{"compound": "Pd5GaP(100) slab", "space_group": "No. 123", "system": "terminated by half a plane of Pd2Ga, with Pd3P beneath", "method": "DFT (r2SCAN)", "work function [eV]": 4.52}
{"compound": "TiIn2(105) slab", "space_group": "No. 141", "method": "DFT (r2SCAN)", "work function [eV]": 4.12}